## CsCN5 (space group P21/c)
DFT (r2SCAN) results
elastic constant (C11): 29.6 GPa
elastic constant (C12): 18.2 GPa
elastic constant (C13): 15.8 GPa
elastic constant (C22): 23.6 GPa
elastic constant (C23): 16.6 GPa
elastic constant (C33): 32.8 GPa

## α′-Ag3In, under +2.25% shear between [001] and [110]
hybrid DFT (HSE06) results
lowest optical phonon at the zone centre (negative if imaginary): 90.22 cm⁻¹

## Au (space group Fm-3m), -1.5% uniaxial strain along [001]
DFT (r2SCAN) results
calculated band gap: 0.0 eV
observed: unstrained Au (Fm-3m): band gap = 0 eV (a metal, no gap)

## Cmcm zirconium disilicide (010)/Fm-3m barium telluride (100)
r²SCAN+rVV10 with HSE06 band edges results
remark: this method failed a lab check: a barrier's change between two metals on one substrate
electron barrier: 0.22 eV
hole barrier: 1.82 eV

## monoclinic ZrTaSe4 (space group No. 12)
r²SCAN+rVV10 results
permittivity at 633 nm (ε1): 2.1
permittivity at 633 nm (ε2): 11

## CrPSeS3 (space group C2/m), at 300 K
r²SCAN+rVV10 results
median free path (heat carriers): 74 nm
median speed (heat carriers): 2.6 km/s
median lifetime (heat carriers): 25 ps

## tetragonal MnZn8 (space group No. 139)
DFT (r2SCAN) results
largest spin moment within a sphere: 3.65 μB

## tetragonal Sr2IrAgC (space group No. 123)
DFT (PBEsol) results
volume: 23 Å³ per atom